## SrTa2O6 [P4/mmm]
revTPSS results
unit cell volume: 125.2 Å³
number of atoms in the cell: 9
volume per atom: 13.91 Å³

## In4P3As [Pmm2]
PET-OMat-S (machine-learned potential) results
unit cell volume: 217.7 Å³
number of formula units Z: 1

## Ta3Pb [Pm-3n]
r²SCAN results
unit cell volume: 152.4 Å³
number of formula units Z: 2

## TeAsCl [P63mc]
r²SCAN+D3(BJ) results
unit cell volume: 160.8 Å³
number of atoms in the cell: 6

## α-Eu2GeS4
r²SCAN results
unit cell volume (Z = 2): 344.5 Å³

## Pb4Se2STe [Cm]
HSE06 results
unit cell volume: 478.6 Å³
number of formula units Z: 2

## zinc-blende InP
revTPSS results
unit cell volume (Z = 4): 207.5 Å³

## Ti2S3Te [P3m1]
PBE+D3(BJ) results
unit cell volume: 119.9 Å³
number of formula units Z: 1

## P2O3 [Fd-3m]
rev-vdW-DF2 results
unit cell volume: 1328 Å³
number of formula units Z: 16

## YInSc2Al2N6 [Cm]
PET-OMat-S (machine-learned potential) results
unit cell volume: 271.8 Å³
number of formula units Z: 2

## Ag4Zn2Al [Cmmm]
HSE06 results
unit cell volume (14 atoms): 245.6 Å³
volume per atom: 17.54 Å³

## TaVCo6 [Cmmm]
BEEF-vdW results
remark: doubtful
unit cell volume (Z = 2): 189.4 Å³